| Crystal | Symmetry | Functional | Result |
|---|---|---|---|
| skutterudite EuRu4P12 | - | r2SCAN meta-GGA | mean Eu Bader volume 17.2 Å^3; mean Ru Bader volume 15.1 Å^3; mean P Bader volume 15.4 Å^3 |
| Ca2Pt6SiB | R-3m | r2SCAN meta-GGA | mean Ca Bader volume 12.8 Å^3; mean Pt Bader volume 21.8 Å^3; mean Si Bader volume 10.7 Å^3; mean B Bader volume 5.4 Å^3 |
| Cd3IO6 | R-3 | r2SCAN meta-GGA | mean Cd Bader volume 15.7 Å^3; mean I Bader volume 10.8 Å^3; mean O Bader volume 13.9 Å^3 |
| SrAuIn | Pnma | r2SCAN meta-GGA | mean Sr Bader volume 19.9 Å^3; mean Au Bader volume 32.7 Å^3; mean In Bader volume 26.2 Å^3 |
| BiRuSe | P21/c | r2SCAN meta-GGA | mean Bi Bader volume 24.8 Å^3; mean Ru Bader volume 17.2 Å^3; mean Se Bader volume 21.7 Å^3 |
| Ba2RhPt3Ge4 | P-4m2 | r2SCAN meta-GGA | mean Ba Bader volume 23.6 Å^3; mean Rh Bader volume 20.3 Å^3; mean Pt Bader volume 24.1 Å^3; mean Ge Bader volume 16.9 Å^3 |
| C14H13N4O6V | P-1 | r2SCAN+rVV10 | mean V Bader volume 7.4 Å^3; mean C Bader volume 9.4 Å^3; mean O Bader volume 15.7 Å^3; mean N Bader volume 10.7 Å^3; mean H Bader volume 6.2 Å^3 |
| CuNbS3 | Pnma | r2SCAN meta-GGA | mean Cu Bader volume 12.6 Å^3; mean Nb Bader volume 12.1 Å^3; mean S Bader volume 25.0 Å^3 |
| Y4Ga2C | I4/mmm | r2SCAN meta-GGA | mean Y Bader volume 17.9 Å^3; mean Ga Bader volume 39.5 Å^3; mean C Bader volume 18.2 Å^3 |
| Ba5Ti2As6 | Pbam | r2SCAN+rVV10 | mean Ba Bader volume 28.8 Å^3; mean Ti Bader volume 12.8 Å^3; mean As Bader volume 40.7 Å^3 |
| Na2SrSnS4 | R3c | r2SCAN meta-GGA | mean Na Bader volume 9.6 Å^3; mean Sr Bader volume 19.7 Å^3; mean Sn Bader volume 17.5 Å^3; mean S Bader volume 35.0 Å^3 |
| Hf6MnBi2 | P-62m | r2SCAN meta-GGA | mean Hf Bader volume 18.6 Å^3; mean Mn Bader volume 21.2 Å^3; mean Bi Bader volume 31.5 Å^3 |